Simulation summary

## TlAg2TcBr8 (space group No. 2)
r2SCAN+rVV10 results
cell volume V: 340.0 Å³
number of atoms in the cell: 12

## TaNb7O12 (space group No. 146)
SevenNet-l3i5+D3(BJ) (machine-learned potential) results
cell volume V (hexagonal axes): 830.3 Å³
number of atoms in the cell: 60

## MgAl2Se4 (space group No. 121)
WC results
cell volume V: 346.1 Å³
number of formula units Z: 2

## Sr6Ca2N4Se (space group No. 160)
PET-OMat-S (machine-learned potential) results
cell volume V (hexagonal axes, Z = 3): 1056 Å³

## Pb4Sn2S4TeSe (space group No. 38)
DFT-PBE results
cell volume V: 710.6 Å³
number of formula units Z: 2
volume per atom: 29.61 Å³

## V2Mo2O11 (space group No. 31)
DFT (r2SCAN) results
cell volume V: 402.6 Å³
number of formula units Z: 2

## Y2Pd2PBiO2 (space group No. 99)
r2SCAN+D3(BJ)-ATM results
cell volume V: 145.8 Å³
number of atoms in the cell: 8
volume per atom: 18.22 Å³

## In2Ga2AlN5 (space group No. 166)
MACE-MPA-0 (machine-learned potential) results
cell volume V (hexagonal axes): 322.0 Å³
number of formula units Z: 3

## CaIn2Zn4 (space group No. 139)
DFT (r2SCAN) results
cell volume V (14 atoms): 284.9 Å³

## TiNbS4 (space group C2/m)
r2SCAN+rVV10 results
cell volume V: 232.1 Å³
number of atoms in the cell: 12

## TaGe (space group No. 216)
DFT-PBEsol results
cell volume V (Z = 4): 194.1 Å³

## TiMo2N (space group No. 129)
HISS results
cell volume V (8 atoms): 99.81 Å³

## Co4ZnIn3 (space group No. 123)
PET-OMat-S (machine-learned potential) results
cell volume V: 115.0 Å³
number of atoms in the cell: 8

## Mg12S10TeSe (space group No. 5)
hybrid DFT (HSE06) results
cell volume V: 1141 Å³
number of formula units Z: 2

## BiScS2I2 (space group No. 11)
r2SCAN+D4 results
cell volume V: 397.6 Å³
number of atoms in the cell: 12

## Tl2MgSnO6 (space group No. 146)
DFT (r2SCAN) results
cell volume V (hexagonal axes): 374.4 Å³
number of atoms in the cell: 30

## Pb2CGe (space group No. 160)
PET-MAD-S 1.6 (machine-learned potential) results
cell volume V (hexagonal axes, Z = 3): 303.2 Å³

## ScS (space group P63/mmc)
DFT (r2SCAN) results
cell volume V: 72.12 Å³
number of atoms in the cell: 4

## Pt2Bi3Sb (space group P21)
r2SCAN+rVV10 results
cell volume V (12 atoms): 296.9 Å³

## TaNbW4 (space group P-1)
N12 results
cell volume V: 195.6 Å³
number of formula units Z: 2

## Sc2GeS5 (space group Imm2)
r2SCAN+rVV10 results
cell volume V (Z = 2): 342.9 Å³
volume per atom: 21.43 Å³

## FeNiCu2 (space group P4mm)
DFT (r2SCAN) results
cell volume V: 45.49 Å³
number of atoms in the cell: 4

## Mg3WN4 (space group No. 121)
DFT (r2SCAN) results
cell volume V (16 atoms): 206.6 Å³

## Ti2WPb (space group No. 129)
DFT-PBEsol results
cell volume V: 153.9 Å³
number of atoms in the cell: 8
volume per atom: 19.24 Å³

## HfTiO4 (space group No. 51)
PET-OMat-S+D3(BJ) (machine-learned potential) results
cell volume V (12 atoms): 152.9 Å³
volume per atom: 12.74 Å³

## SmOI (space group No. 129)
DFT-PBE results
cell volume V (6 atoms): 169.2 Å³
volume per atom: 28.20 Å³

## Zn6SSe5 (space group No. 8)
optB88-vdW results
cell volume V (24 atoms): 562.2 Å³

## SrMgLa2 (space group No. 25)
hybrid DFT (HSE06) results
cell volume V (4 atoms): 152.3 Å³

## Sr4HfTi3O12 (space group No. 65)
r2SCAN+rVV10 results
cell volume V: 494.4 Å³
number of formula units Z: 2

## MoN2 (space group No. 194)
PET-OMat-S (machine-learned potential) results
cell volume V: 57.39 Å³
number of formula units Z: 2
volume per atom: 9.565 Å³

## CuAgSiSSe2 (space group No. 4)
DFT (r2SCAN) results
cell volume V (12 atoms): 256.0 Å³
volume per atom: 21.33 Å³

## Sm3Ru2In (space group No. 63)
rev-vdW-DF2 results
cell volume V (24 atoms): 541.2 Å³
volume per atom: 22.55 Å³